First-principles data

Q: What does r2SCAN give for Hf$_{3}$Si$_{4}$Zr$_{2}$ [P2$_{1}$/c, no. 14]?
A: The plasma frequency is 3.02 eV, the rms Fermi velocity is 3.61 ×10⁵ m/s, the resistivity times mean free path is 20.3 ×10⁻¹⁶ Ω m², the lowest plasma frequency is 2.60 eV, the highest plasma frequency is 3.56 eV and the resistivity times mean free path along best axis is 14.7 ×10⁻¹⁶ Ω m².

Task: estimate the r2SCAN result for CuMn2WN4 [I-4].
Answer: volume 12 Å³/atom

Q: What does r2SCAN + SOC give for O$_{4}$RhSb [I4$_{1}$md, no. 109] (remark: The undoped crystal's own electrons and holes change the coefficient by 10 μV/K or more up to 10¹⁸ per cm³ at 600 K and up to 10²⁰ at 900 K, and the second set's often at heavier doping and lower temperature too. Those values, of which some even have their sign reversed, hang on the gap, and on giving electrons and holes the same relaxation time. r2SCAN usually makes a gap too narrow. HSE06 gives these bands a gap of 1.98 eV)?
A: The undoped Seebeck coefficient (a, 600 K) is -530 μV/K, the undoped Seebeck coefficient (a, 900 K) is -384 μV/K, the undoped Seebeck coefficient (c, 600 K) is -530 μV/K and the undoped Seebeck coefficient (c, 900 K) is -387 μV/K.

Task: estimate the r2SCAN with HSE06 band edges result for hydrogen at an interstitial site (H$_{\mathrm{i}}$) in Ga$_{2}$O$_{8}$Si$_{2}$Sr [C2/c, no. 15] (defect formation energy minimized over growth conditions).
Answer: formation energy with Fermi level at valence band top (charge +1) -2.46 eV and formation energy with Fermi level at valence band top (charge -1) 5.54 eV

Q: What does r2SCAN give for Ag$_{4}$InP$_{10}$ [R3m, no. 160]?
A: The resistivity times mean free path along worst axis is 68.5 ×10⁻¹⁶ Ω m².

Q: What does r2SCAN give for Dy2B4O9 [P-1] (remark: 4f levels left out)?
A: The gap slope with pressure is 22.9 meV/GPa, the calculated gap slope with log volume is -3.72 eV, the calculated least direct gap slope with log volume is -5.35 eV and the hydrostatic bulk modulus is 162 GPa.

Q: What does HSE06 give for F$_{5}$Rb$_{2}$Zn [P4/mmm, no. 123]?
A: The calculated least direct gap is 1.68 eV.

Q: What does r2SCAN give for NbV$_{4}$W$_{5}$ [P4/mmm, no. 123]?
A: The calculated band gap is 0.0 eV.

Q: What does r2SCAN give for Ga on Si's site next to interstitial Ni in diamond cubic Si [Fd-3m] (remark: at or just beyond a band edge in HSE06)?
A: The transition level above valence band (+1/0) is -0.03 eV.

Task: estimate the r2SCAN result for PtZr$_{4}$ [I4/mmm, no. 139].
Answer: nearest neighbours (Zr–Pt) 2.88 Å and nearest neighbours (Zr–Zr) 3.13 Å

Q: What does r2SCAN give for aluminum-site chromium (Cr$_{\mathrm{Al}}$) in chalcopyrite AlCuTe$_{2}$ (substituted fraction x = 1/8)?
A: The net spin moment of the cell is 2.999 μB and the largest spin moment on one atom is 3.674 μB.

Task: estimate the r2SCAN result for Li2ThAs2 [P-3m1].
Answer: static dielectric constant 20

Q: What does MACE-MPA-0 (machine-learned potential) give for BiLi$_{3}$Nb$_{2}$O$_{9}$ [P-3m1, no. 164]?
A: The formation energy is -2.0 eV/atom.

Q: What does r2SCAN give for AlLaNiPd [P-3m1, no. 164]?
A: The wavelength (dip in reflectance) is 470 nm and the reflectance (dip in reflectance) is 42 %.

Task: estimate the r2SCAN result for Fe$_{2}$Mn$_{4}$SiSn [P-4m2, no. 115].
Answer: net spin moment (with spin-orbit coupling) 0.27 μB per formula unit

Q: What does GW (G0W0@r2SCAN) give for tetragonal BiFeO$_{3}$?
A: The calculated least direct gap is 2.44 eV, the quasiparticle weight at valence top is 0.72 and the quasiparticle weight at conduction bottom is 0.79.

Q: What does r2SCAN give for VFeSb [F-43m]?
A: The colour CIELAB (L*) is 74, the colour CIELAB (a*) is 0.00, the colour CIELAB (b*) is -7 and the colour CIELAB (C*) is 7.

Task: estimate the r2SCAN result for L12 Rh$_{3}$Sc.
Answer: rms displacement along one axis at 0 K (Sc) 0.045 Å and rms displacement along one axis at 0 K (Rh) 0.035 Å

Q: What does r2SCAN give for ordered La$_{3}$In$_{0.8}$Al$_{0.2}$ [P4/mmm, no. 123]?
A: The states at the Fermi level is 1.27 per eV per atom.

Task: estimate the r2SCAN result for BiPbRb [P6$_{3}$mc, no. 186] (+3% (11-20) biaxial strain).
Answer: energy relative to the unstrained cell 7.554 meV/atom and mean in-plane stress, positive in tension 0.931 GPa

Task: estimate the r2SCAN result for HfGeBr3Cl3 [R3].
Answer: calculated band gap 3.2 eV

Q: What does r2SCAN give for CsPuBS4 [P-1]?
A: The electron effective mass is 36.00 m_e.

Task: estimate the r2SCAN result for AsGeS$_{2}$Y$_{4}$ [P2/m, no. 10].
Answer: absorption of a small sphere in water (400 to 700 nm) 14 μm²/μm³ and absorption of a small sphere in water (700 to 1350 nm) 12 μm²/μm³

Q: What does PET-OMat-S (machine-learned potential) give for V2CuSi [P4/mmm]?
A: The volume is 13 Å³/atom.